Task: estimate the DFT-r2SCAN result for DyRh3B2(11-21) (P6/mmm, #191) (terminated by a half-occupied layer of Rh, with DyRh2B2 beneath).
Answer: azimuthally averaged tensile surface stress 2.4 N/m